Calculated properties

formula, space group, system, functional, remark, result
PdTe2Br6, P-1, 8 GPa, MS-B86bl, -, hole eff. mass (directional harmonic avg.) 0.631 m_0
RbCsSc2S4, P-6m2, -, HLE17, -, hole eff. mass (directional harmonic avg.) 0.755 m_0
KBrI6, R-3m, -, r²SCAN, -, hole eff. mass (directional harmonic avg.) 1.752 m_0
GdRhH6, R-3m, -, HSE, -, hole eff. mass (directional harmonic avg.) 0.241 m_0; modulus of rigidity (Hill average) 49.77 GPa; E_Hill 123.3 GPa; single-crystal elastic constant C11 165.7 GPa; single-crystal elastic constant C12 41.74 GPa; single-crystal elastic constant C13 42.08 GPa
HgSnSeTe, P6_3mc, -, GLLB-SC, -, hole eff. mass (directional harmonic avg.) 0.310 m_0
BeHgZnCdS4, Cm, -, GGA-PBEsol, -, hole eff. mass (directional harmonic avg.) 0.335 m_0
AlSc4N5, R-3m, -, r²SCAN, -, hole eff. mass (directional harmonic avg.) 0.408 m_0
Rb4Pd2As3P, Pm, -, GGA-PBEsol, doubtful, hole eff. mass (directional harmonic avg.) 0.602 m_0
RbLiZnO2, C2/m, -, AK13, -, hole eff. mass (directional harmonic avg.) 2.224 m_0
Hf3Si4C7, R3m, -, GGA-PBEsol, doubtful, hole eff. mass (directional harmonic avg.) 2.208 m_0
La2Zr2O5Te2, I4/mmm, -, GGA-PBEsol, -, hole eff. mass (directional harmonic avg.) 0.429 m_0; modulus of rigidity (Hill average) 43.68 GPa; E_Hill 110.6 GPa; single-crystal elastic constant C11 189.7 GPa; single-crystal elastic constant C12 59.68 GPa
1T-PtS2, -, +3% biaxial (10-10) strain at constant perpendicular cell length, r2SCAN+D3(BJ), -, hole eff. mass (directional harmonic avg.) 0.563 m_0; E_strained − E_unstrained 14.17 meV/atom; mean in-plane stress σ_∥ (positive = tensile) 3.817 GPa